Calculated properties

| Crystal | Space group | Case | Method | Remark | Result |
|---|---|---|---|---|---|
| TbCoC2 | Amm2 | - | DFT-r2SCAN | - | volume per atom 12.0 Å³/atom |
| Ca3Y | R-3m | - | DFT-r2SCAN | - | density of states at the Fermi level 1.00 per eV per atom |
| CaP2N4 | Cc | positive charge carriers (holes) | HSE06 with spin–orbit coupling | - | maximum S²σ/τ at room temperature 15 ×10¹⁰ W/(m K² s); maximum S²σ/τ at 600 K 32 ×10¹⁰ W/(m K² s); maximum S²σ/τ at 900 K 40 ×10¹⁰ W/(m K² s) |
| SrLaMnSbO6 | Pc | - | r2SCAN+U and HSE06 | - | elastic modulus c46 -0.1 GPa |
| Ca2ZrSnN4 | P2/m | - | DFT-HSE06 | - | calculated band gap Eg 2.15 eV |
| RbMoO3(IO3) | Pna21 | Ba on Rb's site | r2SCAN with HSE06 band edges | further charges may be stable | transition level ε(0/+) measured from the VBM 2.90 eV; transition level ε(0/+) measured down from the CBM 0.86 eV |
| FePt3Cu2 | Cmmm | - | DFT-r2SCAN | - | calculated Eg (with SOC) 0.00 eV |
| HgC10N2H8Br2 | Cmmm | - | DFT-HSE06 | - | calculated band gap Eg 2.61 eV |
| ScMgZn2 | Cmcm | - | DFT-r2SCAN | - | electron occupation of the 3d subshell per scandium atom 2.3; scandium 3d band centre (filled states only, Fermi level at zero) -1.47 eV; electron occupation of the 3d subshell per zinc atom 10; zinc 3d band centre (filled states only, Fermi level at zero) -7.35 eV |
| MnMoSe4 | P-6m2 | 300 K | r2SCAN+rVV10 | - | median vg (heat carriers, lowest-κ direction) 1.3 km s⁻¹; median τ of heat-carrying phonons along the direction of lowest κ 130 ps |
| Ba2NF | I41/amd | - | DFT-r2SCAN | - | conduction-band effective mass 0.47 m0 |
| MoIr2Cu | P4/mmm | - | DFT-PBEsol | - | lowest zone-centre optic mode frequency (negative when imaginary) 104.3 cm-1; phonon-limited basal-plane resistivity at room temperature 12.12 micro-ohm cm; phonon-limited electrical resistivity ρc at room temperature 17.73 micro-ohm cm; electron-phonon interaction constant lambda 0.624; average distance an electron travels between collisions at room temperature 4.495 nm |
| MnCo5Ga4 | P4/mmm | temperature: 300 | Boltzmann equation in r2SCAN | - | mean relative phonon linewidth at room temperature (BTE, r2SCAN) 0.63 %; relative coherence contribution to the lattice thermal conductivity at room temperature (BTE, r2SCAN) 3.54 % |
| Ta2VB4 | Immm | - | DFT-r2SCAN | - | bulk modulus B 295 GPa |
| C12H18P2O5 | P1 | under 1.5 GPa pressure | PET-OMat-S+D3(BJ) (machine-learned potential) | - | volume per atom 8.3 Å³/atom |
| CaRe4B4 | P42/n | - | DFT-r2SCAN | - | heat of formation -0.34 eV/atom |